Calculated properties

## RuZr$_{3}$Sc$_{3}$Te$_{2}$ (space group #189)
r²SCAN results
electric field gradient V$_{zz}$ at Sc: -1.76 ×10²¹ V/m²
EFG asymmetry parameter η at the Sc site: 0.03
absolute value of the nuclear quadrupole coupling constant of scandium: 9.39 MHz
frequency of the uppermost Sc NQR line: 2.01 MHz
electric field gradient V$_{zz}$ at Zr: 4.97 ×10²¹ V/m²
EFG asymmetry parameter η at the Zr site: 0.83

## ThSi2-type barium digermanide
r2SCAN+D3 results
enthalpy of formation: -0.60 eV/atom